| Compound | Space group | Functional | Density of states at the Fermi energy [per eV per atom] |
|---|---|---|---|
| Heusler MnNi2Sn | Fm-3m, No. 225 | DFT (r2SCAN) | 0.50 |
| AlCuSi | F-43m, No. 216 | DFT (r2SCAN) | 0.21 |
| TiCuSb | I4/mmm | DFT (r2SCAN) | 0.51 |
| FePtRuTa | Pmmm, No. 47 | DFT (r2SCAN) | 0.44 |
| La4AuGaO | Cmcm | DFT (r2SCAN) | 0.26 |
| Fe3PdPt12 | P4/mmm | DFT (r2SCAN) | 0.69 |
| AuCa6Ga5 | Cmmm, No. 65 | DFT (r2SCAN) | 0.49 |
| In2Pt3Rh | Pmc2_1, No. 26 | DFT (r2SCAN) | 0.58 |
| GaTi2V | P4_2/mmc, No. 131 | DFT (r2SCAN) | 1.04 |
| LaOSe2V | C2/m, No. 12 | DFT (r2SCAN) | 0.078 |
| Al2MgSrZn2 | P-3m1, No. 164 | DFT (r2SCAN) | 0.35 |
| Sc8As3Te4Se | R-3m | DFT (r2SCAN) | 0.45 |
| Bi2Ge2PdPt7 | I4/mmm, No. 139 | DFT (r2SCAN) | 0.50 |
| V5GeB2 | I4/mcm | DFT (r2SCAN) | 0.44 |
| CoNiPt2 | P4/mmm, No. 123 | DFT (r2SCAN) | 0.72 |
| La3Pd7Ga4 | C2/m | DFT (r2SCAN) | 0.47 |
| Ag2IrNa3O6 | C2/m, No. 12 | DFT (r2SCAN) | 0.27 |
| AuSiU | P-6m2, No. 187 | DFT (r2SCAN) | 0.75 |
| MnFeCo14 | Cmmm | DFT (r2SCAN) | 0.83 |
| Ba6Ga2Sb | Immm, No. 71 | DFT (r2SCAN) | 0.42 |
| AgGa3Pd4Sr2 | P-4m2, No. 115 | DFT (r2SCAN) | 0.47 |
| Ag3Ca2Ga4Sn | P-4m2, No. 115 | DFT (r2SCAN) | 0.36 |
| RaOsO3 | P63/mmc | DFT (r2SCAN) | 0.24 |
| Al3Au4CuLa2 | P-4m2, No. 115 | DFT (r2SCAN) | 0.48 |